## InZn₄P (F4̄3m, #216)
HSE results
volume of the conventional unit cell (Z = 4): 1436 Å³

## Ti2WFe3 (P4/mmm)
MACE-MPA-0 (machine-learned potential) results
volume of the conventional unit cell (6 atoms): 78.53 Å³